TcTlO₄ (I4₁/a)
functional: r2SCAN
net magnetisation per formula unit: 0.00 μ_B